When the TaP(101) (I4$_1$md)/CdZnTe$_2$(100) (P$\bar{4}$m2) [zincblende (110)] interface, coincidence cell 2 is calculated with r²SCAN+rVV10, the shortest nearest-neighbor distance across the interface is 2.52 angstrom and the interface dipole (ID) is 0.343 eV. We ran r²SCAN+rVV10 on the Rh(111) (Fm$\bar{3}$m)/Rb$_2$TeCl$_6$(111) (Fm$\bar{3}$m) interface and found that its shortest nearest-neighbor distance across the interface is 2.37 angstrom and its interface dipole (ID) is -0.0667 eV. When the W(100) (Im$\bar{3}$m)/TbN(100) (Fm$\bar{3}$m) interface is calculated with r²SCAN+rVV10, the shortest nearest-neighbor distance across the interface is 2.11 angstrom and the interface dipole (ID) is 1.59 eV. We ran r²SCAN+rVV10 on the Bi$_4$Ge$_3$O$_{12}$(110) (I$\bar{4}$3d)/Y$_3$GaO$_6$(110) (Cmc2$_1$) interface and found that its shortest nearest-neighbor distance across the interface is 2.19 angstrom. When Pnma Fe3C(010) on P63/mmc Na3As(10-10) is calculated with r²SCAN+rVV10, the shortest nearest-neighbor distance across the interface is 2.55 angstrom and the interface dipole (ID) is 1.97 eV. When Pnma SrZnO2(001) on Fd-3m C(111) is calculated with r²SCAN+rVV10, the shortest nearest-neighbor distance across the interface is 1.38 angstrom. We ran r²SCAN+rVV10 on P-3m1 Ta2C(0001) on C2/c GdNbO4(010) and found that its shortest nearest-neighbor distance across the interface is 2.04 angstrom and its interface dipole (ID) is 1.01 eV. We ran r²SCAN+rVV10 on the ErAs(100) (Fm$\bar{3}$m)/Ba$_3$MgNb$_2$O$_9$(01$\bar{1}$1) (P$\bar{3}$m1) interface and found that its shortest nearest-neighbor distance across the interface is 2.38 angstrom and its interface dipole (ID) is 0.75 eV. When the TiB$_2$(10$\bar{1}$2) (P6/mmm)/InGaSb$_2$(112) (P$\bar{4}$m2) [zincblende (110)] interface is calculated with r²SCAN+rVV10, the shortest nearest-neighbor distance across the interface is 2.11 angstrom and the interface dipole (ID) is -0.979 eV. We ran r²SCAN+rVV10 on Cmcm V2B3(010) on F-43m ZnTe(110) and found that its shortest nearest-neighbor distance across the interface is 2.26 angstrom and its interface dipole (ID) is -0.10 eV. We ran r²SCAN+rVV10 on R-3m PdCoO2(0001) on R-3m RbLaO2(0001) and found that its shortest nearest-neighbor distance across the interface is 2.75 angstrom and its interface dipole (ID) is 6.05 eV. We ran r²SCAN+rVV10 on the Sn(110) (I4$_1$/amd)/GaGeTe(0001) (R$\bar{3}$m) interface and found that its shortest nearest-neighbor distance across the interface is 3.72 angstrom and its interface dipole (ID) is 0.23 eV. We ran r²SCAN+rVV10 on Fm-3m Au(111) on P-3m1 Pr2O2S(0001) and found that its shortest nearest-neighbor distance across the interface is 2.35 angstrom and its interface dipole (ID) is 1.28 eV. We ran r²SCAN+rVV10 on the MgPd(110) (Pm$\bar{3}$m)/Si$_3$N$_4$(10$\bar{1}$0) (P31c) interface and found that its shortest nearest-neighbor distance across the interface is 1.99 angstrom and its interface dipole (ID) is -1.15 eV. When P4132 Nb3Al2C(100) on Fm-3m Xe(100) is calculated with r²SCAN+rVV10, the shortest nearest-neighbor distance across the interface is 3.08 angstrom and the interface dipole (ID) is 0.970 eV. When the Bi(01$\bar{1}$5) (R$\bar{3}$m)/BaS(100) (Fm$\bar{3}$m) interface is calculated with r²SCAN+rVV10, the shortest nearest-neighbor distance across the interface is 3.16 angstrom and the interface dipole (ID) is 0.732 eV. We ran r²SCAN+rVV10 on the TaGe$_2$(10$\bar{1}$0) (P6$_2$22)/SiO$_2$(100) (P4$_1$2$_1$2) interface and found that its shortest nearest-neighbor distance across the interface is 1.89 angstrom. When Cmcm CaAg(001) on P6322 CaTa4O11(11-20) is calculated with r²SCAN+rVV10, the shortest nearest-neighbor distance across the interface is 2.20 angstrom and the interface dipole (ID) is -1.69 eV. We ran r²SCAN+rVV10 on the Nb$_3$Te(110) (Pm$\bar{3}$n)/ScNiSb(110) (F$\bar{4}$3m) interface and found that its shortest nearest-neighbor distance across the interface is 2.45 angstrom and its interface dipole (ID) is -0.348 eV. We ran r²SCAN+rVV10 on the Ag(110) (Fm$\bar{3}$m)/Cu$_3$AsS$_4$(010) (Pmn2$_1$) interface and found that its shortest nearest-neighbor distance across the interface is 2.51 angstrom and its interface dipole (ID) is -0.793 eV. We ran r²SCAN+rVV10 on the SiO$_2$(100) (P4$_1$2$_1$2)/AgLaOS(102) (P4/nmm) interface and found that its shortest nearest-neighbor distance across the interface is 1.62 angstrom. When the Sb(0001) (R$\bar{3}$m)/K$_2$Se(110) (Fm$\bar{3}$m) interface is calculated with r²SCAN+rVV10, the shortest nearest-neighbor distance across the interface is 3.06 angstrom and the interface dipole (ID) is 1.42 eV. When the TaSb$_2$(001) (C2/m)/B(10$\bar{1}$1) (R$\bar{3}$m) interface is calculated with r²SCAN+rVV10, the shortest nearest-neighbor distance across the interface is 2.14 angstrom. When the NdB$_6$(111) (Pm$\bar{3}$m)/ZnSe(110) (F$\bar{4}$3m) interface is calculated with r²SCAN+rVV10, the shortest nearest-neighbor distance across the interface is 2.15 angstrom and the interface dipole (ID) is -0.45 eV. We ran r²SCAN+rVV10 on the CoGe(100) (C2/m)/SrSb$_2$O$_6$(10$\bar{1}$1) (P$\bar{3}$1m) interface and found that its shortest nearest-neighbor distance across the interface is 1.79 angstrom and its interface dipole (ID) is 0.07 eV. When P42/mnm IrO2(101) on P21/c As2S3(010) is calculated with r²SCAN+rVV10, the shortest nearest-neighbor distance across the interface is 2.29 angstrom and the interface dipole (ID) is 0.56 eV. We ran r²SCAN+rVV10 on the WSi$_2$(101) (I4/mmm)/SrZn$_2$As$_2$(10$\bar{1}$1) (P$\bar{3}$m1) interface and found that its shortest nearest-neighbor distance across the interface is 2.33 angstrom and its interface dipole (ID) is 1.69 eV. When the AlTi$_4$N$_3$(0001) (P6$_3$/mmc)/BiCuS$_2$(001) (Pnma) interface is calculated with r²SCAN+rVV10, the shortest nearest-neighbor distance across the interface is 2.32 angstrom and the interface dipole (ID) is -0.02 eV. When the NiAs(10$\bar{1}$0) (P6$_3$/mmc)/Sr$_2$NBr(10$\bar{1}$4) (R$\bar{3}$m) interface is calculated with r²SCAN+rVV10, the shortest nearest-neighbor distance across the interface is 1.88 angstrom and the interface dipole (ID) is 2.18 eV. We ran r²SCAN+rVV10 on the Mg(10$\bar{1}$0) (P6$_3$/mmc)/GaSb(110) (F$\bar{4}$3m) interface and found that its shortest nearest-neighbor distance across the interface is 2.64 angstrom and its interface dipole (ID) is -0.744 eV. We ran r²SCAN+rVV10 on the Ru$_5$Si$_3$(110) (Pbam)/MgI$_2$(0001) (P$\bar{3}$m1) interface and found that its shortest nearest-neighbor distance across the interface is 2.74 angstrom and its interface dipole (ID) is 1.24 eV. When the MoN(10$\bar{1}$0) (P6$_3$mc)/LaSeF(10$\bar{1}$0) (P6$_3$/mmc) interface is calculated with r²SCAN+rVV10, the shortest nearest-neighbor distance across the interface is 2.22 angstrom and the interface dipole (ID) is 0.61 eV.